| Formula | Symmetry | Functional | Cell volume (hexagonal axes, Z = 6) [Å³] |
|---|---|---|---|
| CaHfO3 (calcium hafnium oxide) | R3c, rhombohedral | DFT-r2SCAN | 390.3 |